crystal & symmetry & method & calculated band gap E_g [eV] \\
\hline
GaAl2P2N & Imm2 & hybrid DFT (HSE06) & 1.64 \\